First-principles data

Compound	Space group	Theory	Result
Ga₆S₇	P3m1	DFT-r2SCAN	unit cell volume 571.0 Å³; number of atoms in the cell 26
C12H12S4	P21/c	r²SCAN+D3(BJ)	volume of the conventional unit cell 1122 Å³; number of formula units Z 4
LiGaTe₂	P3m1	r²SCAN+rVV10	volume of the conventional unit cell 200.1 Å³; number of formula units Z 2
cubic BaTiO₃	Pm-3m	rev-vdW-DF2	conventional cell volume 65.02 Å³; number of formula units Z 1
La₆Ag₃ZnIn₃Se₁₆	R3c	r²SCANh	unit cell volume (hexagonal axes) 4712 Å³; number of atoms in the cell 174
ZrFeAuIn	P4mm	PET-OMat-S (machine-learned potential)	volume of the unit cell (Z = 1) 74.61 Å³
β-Sn	-	SevenNet-l3i5 (machine-learned potential)	unit cell volume 113.5 Å³; number of atoms in the cell 4
In₃Al₂N₃P₂	Cm	DFT-PBEsol	volume of the conventional unit cell (20 atoms) 331.5 Å³
rock-salt HfN	Fm-3m	revTPSS	volume of the unit cell (Z = 4) 91.82 Å³
HfZn3	Pm-3m	DFT-r2SCAN	cell volume (Z = 1) 63.88 Å³
FeCo11	P-3m1	DFT-r2SCAN	cell volume V 131.0 Å³; number of atoms in the cell 12
Mn₄B₃N	P-6m2	DFT-r2SCAN	cell volume V (Z = 1) 66.64 Å³; volume per atom 8.330 Å³
LiMgLa₂Au₄Zn₄	C2/m	vdW-DF3-opt1	volume of the unit cell 471.1 Å³; number of atoms in the cell 24
Mg₂Mn₃Fe₇O₁₆	Cm	r²SCAN+U	cell volume V 612.1 Å³; number of formula units Z 2
PdPt₃Ni₄Sn₈	I4mm	DFT-PBEsol	cell volume (Z = 2) 566.8 Å³; volume per atom 17.71 Å³
Ba₂FeLi	R3m	MACE-MPA-0 (machine-learned potential)	volume of the conventional unit cell (hexagonal axes) 472.4 Å³; number of formula units Z 3; volume per atom 39.37 Å³